{"formula": "Hf₁₂ZrN₇", "sg": "No. 148", "xc": "r2SCAN", "formation energy [eV per atom]": -1.33}
{"formula": "NiSiP2", "sg": "P-4m2", "xc": "r2SCAN", "formation energy [eV per atom]": -0.32}
{"formula": "C₇H₁₀FN₃O₃S", "sg": "No. 2", "xc": "r2SCAN+rVV10", "formation energy [eV per atom]": -0.47}
{"formula": "TiCu₂Pt", "sg": "No. 99", "xc": "HSE06", "remark": "doubtful: it includes the strain energy of another functional's geometry", "formation energy [eV per atom]": -0.32}